hybrid DFT (HSE06) predicts that a pair made of an aluminum-for-hafnium substitution and a barium-for-hafnium substitution in monoclinic HfO2 (remark: the host may rearrange around Al_Hf–Ba_Hf(0); the host may rearrange around Ba_Hf(0)) has a binding energy Eb (energy cost of separating the pair) for Al(Hf)^0 + Ba(Hf)^0 → (Al(Hf)–Ba(Hf))^0 of 2.05 eV.

DFT (r2SCAN) predicts that a pair made of a germanium-for-silicon substitution and the oxygen interstitial in 4H-SiC has a binding energy Eb (energy cost of separating the pair) for Ge(Si)^0 + O(i)^1+ → (Ge(Si)–O(i))^1+ of -0.22 eV, a binding energy Eb (energy cost of separating the pair) for Ge(Si)^0 + O(i)^0 → (Ge(Si)–O(i))^0 of -0.11 eV and a binding energy Eb (energy cost of separating the pair) for Ge(Si)^0 + O(i)^2- → (Ge(Si)–O(i))^2- of -0.11 eV.

hybrid DFT (HSE06) gives Al on Sc's site next to N on O's site in cubic Sc2O3 (Ia-3) a binding energy Eb (energy cost of separating the pair) for Fermi energy at mid-gap of -0.11 eV, a binding energy Eb (energy cost of separating the pair) for Fermi energy at the conduction band edge of -0.23 eV and a binding energy Eb (energy cost of separating the pair) for neutral pair from neutral constituents of 0.14 eV.

hybrid DFT (HSE06) gives a pair made of a magnesium-for-indium substitution and a tin-for-indium substitution in ZB InP a binding energy Eb (energy cost of separating the pair) for Fermi energy at the valence band edge of 0.30 eV, a binding energy Eb (energy cost of separating the pair) for Fermi energy at mid-gap of 0.30 eV, a binding energy Eb (energy cost of separating the pair) for Fermi energy at the conduction band edge of 0.30 eV and a binding energy Eb (energy cost of separating the pair) for neutral pair from neutral constituents of 1.65 eV.